Crystal, Space group, Method, Enthalpy of fusion from a DFT-corrected potential [kJ/mol], ΔV_fus/V (interatomic potential with DFT correction) [%], Melting temperature Tm [K]
Mo₃Si₄Tb₂, P2₁/c, "PET-OMat corrected by r2SCAN, by thermodynamic integration", 402.3, 12.1, 2179